Within PET-OMAD-S (machine-learned potential), Ga<sub>3</sub>In<sub>4</sub>P<sub>3</sub>As<sub>4</sub> [R3m] is found to have a unit cell volume (hexagonal axes, 42 atoms) of 1037 Å³.
Cr3Au [Pm-3n] was studied in DFT-r2SCAN, where its unit cell volume equals 102.8 Å³ and its number of atoms in the cell equals 8.
Within r²SCAN+rVV10, ThAgNaBr<sub>6</sub> [P4<sub>2</sub>nm] is found to have a unit cell volume (Z = 2) of 585.0 Å³ and a volume per atom of 32.50 Å³.
CsO<sub>4</sub>Br [I4<sub>1</sub>/amd] was studied in DFT-PBEsol, where its unit cell volume (Z = 4) equals 483.0 Å³.
Within DFT-r2SCAN, AcSiO2N [Cmc21] is found to have a unit cell volume (Z = 4) of 290.2 Å³ and a volume per atom of 14.51 Å³.
Bi<sub>3</sub>Ca<sub>3</sub>As<sub>2</sub>PS<sub>3</sub> [Cm] was studied in PET-MAD-S 1.6 (machine-learned potential), where its unit cell volume equals 618.2 Å³ and its number of atoms in the cell equals 24.
Within DFT-PBE, TaNb3N4 [Pmm2] is found to have a unit cell volume of 85.81 Å³ and a number of formula units Z of 1.
Within BEEF-vdW, TeAsF [P3m1] is found to have a unit cell volume (3 atoms) of 69.39 Å³.
Within DFT (LDA), CdGa2O4 [P-42m] is found to have a unit cell volume of 97.42 Å³ and a number of atoms in the cell of 7.
VNpBaO<sub>6</sub> [P312] was studied in r²SCAN+U, where its unit cell volume equals 142.8 Å³, its number of atoms in the cell equals 9 and its volume per atom equals 15.87 Å³.
B2 FeCo [Pm-3m] was studied in r²SCAN+rVV10, where its unit cell volume (Z = 1) equals 22.62 Å³.
BeCd<sub>4</sub>Te<sub>5</sub> [Imm2] was studied in r²SCAN+rVV10, where its unit cell volume equals 637.0 Å³ and its number of formula units Z equals 2.
Within PET-OMAD-S (machine-learned potential), Co<sub>6</sub>W<sub>7</sub> [R-3m] is found to have a unit cell volume (hexagonal axes) of 502.4 Å³ and a number of atoms in the cell of 39.
Hg<sub>3</sub>Mg<sub>4</sub>S<sub>6</sub>Se [R3m] was studied in DFT (LDA), where its unit cell volume (hexagonal axes, Z = 3) equals 989.9 Å³.
ordered Rb<sub>0.75</sub>Na<sub>0.25</sub>I<sub>2</sub> [Cm] was studied in PET-OMAD-S (machine-learned potential), where its unit cell volume (24 atoms) equals 1120 Å³.
Re<sub>2</sub>Ti [P6<sub>3</sub>/mmc] was studied in DFT-r2SCAN, where its unit cell volume (12 atoms) equals 193.5 Å³.